Simulation summary

HSE06 predicts that the (001) surface plane of Ag1 Cd2 In1 S4 (space group Cm, #8) (terminated by Cd over S, from the bulk band edges) has a surface electron affinity of 4.45 eV.
r²SCAN gives the (001) surface plane of Ba1 Cs1 Li1 O7 P2 (space group P2_1/c, #14) (terminated by Cs over O, from the bulk band edges) a surface electron affinity of -0.14 eV.
HSE06 predicts that the (10-2) surface plane of Be1 Ge1 Na2 O4 (space group P2_1/c, #14) (terminated by Na over O, from the bulk band edges) has a surface electron affinity of 0.66 eV.
HSE06 gives the (110) surface of Cs2LiCo(CN)6 (space group Fm-3m) (ending in 2 N over 2 C, from the bulk band edges) a surface electron affinity of 2.41 eV.
HSE06 gives the (101) surface plane of monoclinic AgSbS2 (space group C2/c, #15) (terminated by half a plane of Ag over S, from the bulk band edges) a surface electron affinity of 3.35 eV.
HSE06 predicts that the (101) surface of ErZnAsO (space group P4/nmm) (ending in Er over ZnO, from the bulk band edges) (remark: 4f levels left out) has a surface electron affinity of 1.60 eV.
r²SCAN gives the (10-14) surface plane of Ba3 Ir1 Mn2 O9 (space group R-3m, #166) (terminated by 2 O over Ba, from the bulk band edges) a surface electron affinity of 4.14 eV.
r²SCAN predicts that the (01-1) surface plane of Hf7 O16 Ti1 (space group P-1, #2) (terminated by 2 O over 2 O and HfTiO2, from the bulk band edges) has a surface electron affinity of 3.29 eV.
HSE06 gives the (110) surface plane of Ag1 As1 Ba1 S3 (space group C2/m, #12) (terminated by BaAgS over S, from the bulk band edges) a surface electron affinity of 3.42 eV.
r2SCAN+rVV10 gives the (20-1) surface plane of Cd1 Se1 Te1 Zn1 (space group Cc, #9) (terminated by ZnTe over CdSe, from the bulk band edges) a surface electron affinity of 4.31 eV.
HSE06 predicts that the (111) surface plane of sulvanite-type Cu3TaTe4 (terminated by 3 Cu over 3 Te, from the bulk band edges) has a surface electron affinity of 4.32 eV.
r2SCAN+U+rVV10 predicts that the (111) surface plane of Cl6 Cs1 W1 (space group C2/c, #15) (terminated by Cl over Cl, Cl, Cl and Cs, from the bulk band edges) has a surface electron affinity of 5.36 eV.
r²SCAN predicts that the (10-11) surface plane of O6 Sc1 Y3 (space group R-3, #148) (terminated by half a plane of Y over O and O, from the bulk band edges) has a surface electron affinity of 0.26 eV.
HSE06 gives the (001) surface plane of Cl2 Cs1 Li1 (space group P4/nmm, #129) (9.4 Å film) a surface electron affinity of 0.75 eV.
HSE06 gives the (10-2) surface plane of F1 O3 P1 Sn1 (space group P2_1/c, #14) (terminated by F (out of OF) over O (out of OF) and O, from the bulk band edges) a surface electron affinity of 2.96 eV.
HSE06 predicts that the (010) surface plane of Hf1 Mg2 O4 (space group C2/m, #12) (8.2 Å film) has a surface electron affinity of 2.12 eV.
r2SCAN+rVV10 predicts that the (011) surface of CdSnAsP (space group I212121) (ending in half a plane of As over Cd, from the bulk band edges) has a surface electron affinity of 4.29 eV.
HSE06 gives the (100) surface plane of K1 O3 V1 (space group Pbcm, #57) (terminated by O over O, V and O, from the bulk band edges) a surface electron affinity of 5.03 eV.
HSE06 predicts that the (001) surface plane of Mg1 O4 Ru1 (space group P2/c, #13) (12.6 Å film) (remark: doubtful) has a surface electron affinity of 6.15 eV.
GGA-PBEsol predicts that Cl substituting for Se in a sheet of TeSe2 (1 in 24) (remark: doubtful) has an electron affinity of 4.92 eV.
HSE06 predicts that the (10-11) surface plane of Se1 Sr3 Te2 (space group P-3m1, #164) (terminated by half a plane of Se over Sr, from the bulk band edges) has a surface electron affinity of 2.67 eV.
r2SCAN+rVV10 gives the (11-20) surface plane of K4 Sb2 Zn1 (space group R-3m, #166) (5.9 Å film) a surface electron affinity of 1.33 eV.
HSE06 predicts that the (110) surface plane of As2 B1 Cs3 (space group C2/c, #15) (20.2 Å film) has a surface electron affinity of 1.07 eV.
HSE06 gives the (110) surface plane of fergusonite HoNbO4 (terminated by HoO over O, from the bulk band edges) (remark: 4f levels left out) a surface electron affinity of 1.19 eV.